Calculated properties

Calculations on KTiPCl (R3m) with DFT-PBEsol yield a volume of the conventional unit cell (hexagonal axes) of 262.0 Å³ and a number of atoms in the cell of 12.
With SCAN+rVV10, we obtain for AlIn2GaSe2S2 (Cm) a volume of the conventional unit cell of 388.1 Å³ and a number of formula units Z of 2.